First-principles data

| Crystal | Space group | Theory | Elastic constant C11 [GPa] | Elastic constant C12 [GPa] | Elastic constant C13 [GPa] | Elastic constant C22 [GPa] | Elastic constant C23 [GPa] | Elastic constant C33 [GPa] |
|---|---|---|---|---|---|---|---|---|
| Cu6La4MnS10 | P-1 | r²SCAN | 99.2 | 60.6 | 56.7 | 149 | 57.1 | 130 |